First-principles data

TaFe2 (P6_3/mmc) by r²SCAN -> interband ε2 at 3 eV 17, interband ε2 at 5 eV 11
MgAgIn (I4mm) by r²SCAN -> interband ε2 at 0.5 eV 33, interband ε2 at 0.75 eV 44, interband ε2 at 1 eV 50, interband ε2 at 1.25 eV 29, interband ε2 at 1.5 eV 22, interband ε2 at 2 eV 30
LiNpCu2P2 (P-3m1) by r²SCAN -> interband ε2 at 3 eV 13, interband ε2 at 5 eV 9.8
La3Pt8Ge (R3m) by r²SCAN -> interband ε2 at 3 eV 16, interband ε2 at 5 eV 9.3
PdIn (P213) by r²SCAN -> interband ε2 at 3 eV 12, interband ε2 at 5 eV 6.1
BaAu4As3 (P4/mmm) by r²SCAN -> interband ε2 at 0.5 eV 44, interband ε2 at 0.75 eV 32, interband ε2 at 1 eV 22, interband ε2 at 1.25 eV 19, interband ε2 at 1.5 eV 21, interband ε2 at 2 eV 19
BaPtIn6 (P4/mmm) by r²SCAN -> interband ε2 at 0.5 eV 59, interband ε2 at 0.75 eV 47, interband ε2 at 1 eV 29, interband ε2 at 1.25 eV 21, interband ε2 at 1.5 eV 18, interband ε2 at 2 eV 23
ZnSn (P6_3/mmc) by r²SCAN -> interband ε2 at 0.5 eV 104, interband ε2 at 0.75 eV 82, interband ε2 at 1 eV 91, interband ε2 at 1.25 eV 39, interband ε2 at 1.5 eV 23, interband ε2 at 2 eV 14
Cu2Ag3Au2 (Cmmm) by r²SCAN -> interband ε2 at 0.5 eV 79, interband ε2 at 0.75 eV 42, interband ε2 at 1 eV 26, interband ε2 at 1.25 eV 14, interband ε2 at 1.5 eV 7.7, interband ε2 at 2 eV 5.9
Cu4AuSb (F-43m) by r²SCAN -> interband ε2 at 3 eV 13, interband ε2 at 5 eV 7.1
HoRuSi (Pnma) by r²SCAN -> interband ε2 at 3 eV 15, interband ε2 at 5 eV 8.5
La6PdSe5 (C2/m) by r²SCAN+rVV10 -> interband ε2 at 3 eV 4.7, interband ε2 at 5 eV 8.3